Computed values

crystal	space group	functional	remark	result
Cs2SnI6	Fm-3m	r2SCAN meta-GGA	-	unit-cell volume 1660 Å³; number of atoms in the cell 36
Co3MnTa4Te8	P3m1	r2SCAN+rVV10	-	conventional cell volume (16 atoms) 386.9 Å³
TlYS2	R-3m	r2SCAN+rVV10	-	conventional cell volume (hexagonal axes) 309.1 Å³; number of atoms in the cell 12
SnGeGaSb3Te8	Pm	PBE+D3(BJ)	-	cell volume 405.0 Å³; number of atoms in the cell 14; volume per atom 28.93 Å³
Ti15Cd6Bi2As	Fmmm	PET-MAD-S 1.6 (machine-learned potential)	-	cell volume 1734 Å³; number of formula units Z 4
NaSn6Ge24MoTe32	R3m	r2SCAN+rVV10	-	unit cell volume (hexagonal axes, 192 atoms) 5418 Å³; volume per atom 28.22 Å³
BaSrCa4P2Bi2	I4mm	HSE06 hybrid DFT	-	unit cell volume (20 atoms) 739.1 Å³; volume per atom 36.96 Å³
Ti5FeSn2O	Cm	r2SCAN meta-GGA	-	unit cell volume (Z = 2) 282.9 Å³
BaSrIr2	Pmc2_1	r2SCAN meta-GGA	-	cell volume V 234.8 Å³; number of formula units Z 2; volume per atom 29.34 Å³
CoNiCuAl2	P3m1	EAM (force field)	-	unit-cell volume (5 atoms) 74.50 Å³
ScNbB4	P6/mmm	r2SCAN meta-GGA	-	unit cell volume (6 atoms) 57.09 Å³
GeSnO4	Pmn2_1	PET-OMat-S+D3(BJ) (machine-learned potential)	-	conventional cell volume 131.8 Å³; number of atoms in the cell 12
In2Ga2Sb3P	R3m	DFT (PBE)	-	cell volume V (hexagonal axes, 24 atoms) 736.3 Å³
Rb3Sc8S12	P-3m1	r2SCAN meta-GGA	-	volume of the unit cell 523.2 Å³; number of formula units Z 1
ZnGeF6	R-3	r2SCAN meta-GGA	-	volume of the conventional unit cell (hexagonal axes, Z = 3) 283.0 Å³; volume per atom 11.79 Å³
Hf2Pt2GaBi	Pmm2	PET-OMat-S (machine-learned potential)	-	unit cell volume (6 atoms) 128.2 Å³
RbSnBr2Cl	Pnma	HSE06 hybrid DFT	-	volume of the unit cell (Z = 4) 720.4 Å³
Be10ZnCdO12	P1	PBE+D3(BJ)	-	volume of the conventional unit cell 190.1 Å³; number of atoms in the cell 24
gamma-MoC	P-6m2	DFT (PBEsol)	-	unit cell volume (Z = 1) 20.27 Å³
SiGe15	P3m1	DFT (PBEsol)	-	cell volume 361.6 Å³; number of formula units Z 1; volume per atom 22.60 Å³
alpha-BeCl2	Ibam	AM05	it relaxed far from the starting structure	cell volume V (Z = 4) 605.8 Å³
ScRu6Al5	Immm	r2SCAN meta-GGA	-	unit cell volume 331.0 Å³; number of atoms in the cell 24
Mo5B2Si T2 phase	-	r2SCAN meta-GGA	-	unit cell volume 403.5 Å³; number of formula units Z 4
Gd2MoO6	I4_1/acd	r2SCAN+U	-	unit-cell volume 961.9 Å³; number of atoms in the cell 72
NiCoGa2	P4/mmm	PET-OMat-S (machine-learned potential)	-	conventional cell volume 48.75 Å³; number of atoms in the cell 4
Cd2SeTe	R-3m	PET-OMat-S (machine-learned potential)	-	cell volume V (hexagonal axes) 315.2 Å³; number of formula units Z 3; volume per atom 26.27 Å³
BaSrTi2O6	Fm-3m	r2SCAN meta-GGA	-	unit cell volume (40 atoms) 494.0 Å³
BeV2O6	C2/c	r2SCAN meta-GGA	-	unit cell volume 512.3 Å³; number of atoms in the cell 36; volume per atom 14.23 Å³
C12H12CdO6	C2/c	r2SCAN+rVV10	-	volume of the unit cell (Z = 4) 1168 Å³
Sc4Se3S3	P2_1/m	r2SCAN+rVV10	-	conventional cell volume 452.8 Å³; number of formula units Z 2
Nb3Mo2Rh	P4/mmm	PET-MAD-S 1.6 (machine-learned potential)	-	volume of the unit cell (Z = 1) 99.13 Å³
Sr8Fe2Sb2O7	R-3m	r2SCAN meta-GGA	-	volume of the unit cell (hexagonal axes, Z = 3) 1074 Å³